NaSrPaZrO₆ (space group Pc)
functional: derived from HSE06, and from the study of self-trapping (r²SCAN, with the carrier's self-interaction removed), with any spin-orbit correction
calculated Eg (incl. any SOC shift) − small electron polaron level depth: 3.24 eV